{"formula": "MgNi", "sg": "P4/mmm", "xc": "r2SCAN-L", "cell volume (Z = 1) [Å³]": 27.42, "volume per atom [Å³]": 13.71}
{"formula": "CsBaInTe3", "sg": "Cmcm", "xc": "r2SCAN+rVV10", "unit cell volume (Z = 4) [Å³]": 1050}
{"formula": "ferroelectric NbLiO3", "sg": "R3c", "xc": "MS2", "unit cell volume (hexagonal axes) [Å³]": 315.6, "number of atoms in the cell": 30}
{"formula": "SnGe4SeTe4", "sg": "Cm", "xc": "LDA", "unit cell volume [Å³]": 522.3, "number of formula units Z": 2}